First-principles data

r²SCAN run on monoclinic PrCoC2 (space group Cc) finished: unit cell volume (Z = 4) = 210.7 Å³
HISS run on orthorhombic BaAu3In3 (space group Pmmn) finished: unit cell volume = 338.2 Å³, number of formula units Z = 2
r²SCAN run on tetragonal CaNi2Sb2 (space group I4/mmm) finished: unit cell volume = 201.9 Å³, number of atoms in the cell = 10
PBEsol run on orthorhombic SnGe6Se3S2Te2 (space group Imm2) finished: unit cell volume (28 atoms) = 650.5 Å³, volume per atom = 23.23 Å³
r²SCAN run on Co3Ni (space group P21/m) finished: unit cell volume (8 atoms) = 84.80 Å³
PBE run on tetragonal LaOsGe3 (space group I4mm) finished: unit cell volume (Z = 2) = 205.2 Å³, volume per atom = 20.52 Å³
PET-MAD-S 1.6+D3(BJ) (machine-learned potential) run on trigonal WMoSe3Te (space group P3m1) finished: unit cell volume = 261.6 Å³, number of formula units Z = 2
HSE06 run on orthorhombic ZrTaHf6 (space group Amm2) finished: unit cell volume (Z = 2) = 355.2 Å³, volume per atom = 22.20 Å³
LAK run on monoclinic TiPt2CoSi4 (space group Pm) finished: unit cell volume (8 atoms) = 118.0 Å³, volume per atom = 14.75 Å³
PBEsol run on trigonal Sc3In2Ga3BAl3N12 (space group P3) finished: unit cell volume (24 atoms) = 284.1 Å³
rev-vdW-DF2 run on monoclinic ZrPtAs2Br2 (space group Pm) finished: unit cell volume (Z = 1) = 140.4 Å³
PET-OMat-S (machine-learned potential) run on monoclinic RuRe3 (space group P2_1/m) finished: unit cell volume (8 atoms) = 118.3 Å³
r²SCAN+U+rVV10 run on hexagonal Ni2Mo3O8 (space group P6_3mc) finished: unit cell volume = 281.3 Å³, number of atoms in the cell = 26
r²SCAN run on tetragonal NaMnGe (space group P4/nmm) finished: unit cell volume (6 atoms) = 130.8 Å³, volume per atom = 21.80 Å³
PBE run on TmFe5Ge (space group Pnma) finished: unit cell volume (28 atoms) = 385.0 Å³, volume per atom = 13.75 Å³
PET-OMat-S (machine-learned potential) run on monoclinic Mo5Ni2 (space group C2/m) finished: unit cell volume = 203.0 Å³, number of atoms in the cell = 14